Calculated properties

Formula  Symmetry  Functional  Result  measured
W2C  No. 58  r2SCAN meta-GGA  hull distance 116 meV/atom; atomization energy per atom 7.85 eV per atom; density of states at the Fermi level 0.47 per eV per atom; band value of the electronic specific heat coefficient 3.33 mJ/(mol K²); ρ_calc 16.91 g/cc; DFT+SOC formation energy 0.022 eV per atom  W2C (P-3m1): formation enthalpy -26.4 kJ/mol (298 K); W2C (hexagonal): cohesive energy 8.44 eV per atom (atomization energy from thermochemical data at 298 K), density 17.15 g/cm³ (X-ray)
Cu5Ba2Si4  No. 12  r2SCAN meta-GGA  hull distance 56 meV/atom; atomization energy per atom 4.11 eV per atom; density of states at the Fermi level 0.31 per eV per atom; band value of the electronic specific heat coefficient 8.0 mJ/(mol K²); ρ_calc 5.42 g/cc  -
Rh6Mg5P  No. 71  r2SCAN meta-GGA  hull distance 0.0 meV/atom; atomization energy per atom 4.33 eV per atom; density of states at the Fermi level 0.30 per eV per atom; band value of the electronic specific heat coefficient 8.4 mJ/(mol K²); ρ_calc 7.52 g/cc  -
CsCl-type SnTe  -  r2SCAN+rVV10  hull distance 286 meV/atom; atomization energy per atom 2.98 eV per atom; density of states at the Fermi level 0.70 per eV per atom; band value of the electronic specific heat coefficient 3.30 mJ/(mol K²); ρ_calc 7.14 g/cc; DFT+SOC formation energy 0.009 eV per atom  SnTe (Fm-3m): cohesive energy 568 kJ/mol (heats of formation); SnTe (cubic, Fm-3m): formation enthalpy -61 kJ/mol; SnTe (β, cubic, Fm-3m): density 6.445 g/cm³
L10 ZnPd  -  r2SCAN meta-GGA  hull distance 9 meV/atom; atomization energy per atom 3.37 eV per atom; density of states at the Fermi level 0.29 per eV per atom; band value of the electronic specific heat coefficient 1.36 mJ/(mol K²); ρ_calc 10.24 g/cc  -
Ga4Au3AgCa2  No. 115  r2SCAN meta-GGA  hull distance 15 meV/atom; atomization energy per atom 3.41 eV per atom; density of states at the Fermi level 0.39 per eV per atom; band value of the electronic specific heat coefficient 9.3 mJ/(mol K²); ρ_calc 8.68 g/cc; DFT+SOC formation energy -0.563 eV per atom  -
TiMnFeSn  F-43m  r2SCAN meta-GGA  hull distance 27 meV/atom; atomization energy per atom 4.14 eV per atom; density of states at the Fermi level 0.43 per eV per atom; band value of the electronic specific heat coefficient 4.04 mJ/(mol K²); ρ_calc 7.37 g/cc; DFT+SOC formation energy -0.179 eV per atom  -
Au4La3Ge4  No. 71  r2SCAN meta-GGA  hull distance 41 meV/atom; atomization energy per atom 4.52 eV per atom; density of states at the Fermi level 0.27 per eV per atom; band value of the electronic specific heat coefficient 7.0 mJ/(mol K²); ρ_calc 10.2 g/cc; DFT+SOC formation energy -0.799 eV per atom  -